DFT results

r²SCAN+rVV10 predicts that the (130) facet of SnSr$_{4}$Se$_{5}$ in I4, No. 79 (top layer SnSr4Se5, then SnSr4Se5) has a surface energy γ of 0.46 J m⁻².

r2SCAN meta-GGA gives δ′-Al$_{3}$Li (remark: metallic, and in good metals electrons carry most of the heat) a B/G of 1.40, a longitudinal sound velocity of 7.74 km s⁻¹, a shear sound velocity of 4.69 km s⁻¹, a mean sound speed of 5.18 km s⁻¹, a Debye temp. of 612 K and a minimal lattice thermal conductivity (k$_{min}$) of 1.5 W/m·K.

r²SCAN + SOC gives CuRhCoGe in F-43m, No. 216 an orbital magnetic moment of cobalt with spins along [1 −1 1] of 0.049 Bohr magnetons, an orbital magnetic moment of rhodium with spins along [1 −1 1] of -0.011 Bohr magnetons, an orbital magnetic moment of cobalt with spins along [110] of 0.046 Bohr magnetons and an orbital magnetic moment of rhodium with spins along [110] of 0.007 Bohr magnetons.

r2SCAN meta-GGA predicts that CuPtCa in Imma, No. 74 has an unscreened free-carrier plasma energy ħω_p of 4.04 eV, a smallest eigenvalue of the unscreened plasma frequency tensor of 3.77 eV, a lowest plasmon excitation energy of 9.53 eV, a −ε$_{1}$/ε$_{2}$ at 633 nm of 0.37, a fraction of incident sunlight absorbed by an opaque specimen of 39 % and a daylight transmission at 10 nm thickness of 29 %.

r²SCAN + SOC gives conduction-band electrons in AuCsTe in Pmma, No. 51 a thermopower S with 1e+18 carriers/cm³ at 900 K of -528 μV K⁻¹, a thermopower S with 1e+19 carriers/cm³ at 900 K of -332 μV K⁻¹ and a thermopower S with 1e+20 carriers/cm³ at 900 K of -150 μV K⁻¹.

r2SCAN meta-GGA gives Al$_{2}$Zr$_{2}$Hf in P4/mbm, No. 127 a density of states at the Fermi energy including spin-orbit interaction of 0.97 per eV per atom and a spin-orbit-corrected cohesive energy E$_{coh}$ of 5.30 eV/atom.

r2SCAN meta-GGA gives AlCuPt$_{2}$ in P4/mmm, No. 123 a cell volume per atom of 13.8 Å3/atom.

r2SCAN meta-GGA predicts that Nb$_{3}$Y$_{2}$Ge$_{4}$ in Pnma, No. 62 has a stiffness coefficient c$_{11}$ of 265 GPa, a stiffness coefficient c$_{12}$ of 70.2 GPa, a stiffness coefficient c$_{13}$ of 69.8 GPa, a stiffness coefficient c$_{22}$ of 259 GPa, a stiffness coefficient c$_{23}$ of 84.6 GPa and a stiffness coefficient c$_{33}$ of 238 GPa.

HISS predicts that the (10-10) facet of Ag$_{3}$Pd in P6$_{3}$/mmc, No. 194 (9.8 Å film) has a computed VBM–CBM gap of 0.00 eV.

r2SCAN meta-GGA gives AlGa$_{4}$IrY in P4/mmm, No. 123 an unscreened free-carrier plasma energy ħω_p of 5.10 eV, a smallest eigenvalue of the unscreened plasma frequency tensor of 4.39 eV, a lowest plasmon excitation energy of 15.08 eV, a −ε$_{1}$/ε$_{2}$ at 633 nm of 0.08, a fraction of incident sunlight absorbed by an opaque specimen of 41 % and a daylight transmission at 10 nm thickness of 23 %.

r²SCAN+U predicts that Mn$_{3}$Cr$_{2}$NbP$_{6}$O$_{24}$ in P1, No. 1 has a distance to the convex hull of 109 meV atom⁻¹ and a density of 3.54 g/cc.

r2SCAN meta-GGA gives K3PrDy2O6 in C2/m an electron effective mass of 0.73 m0.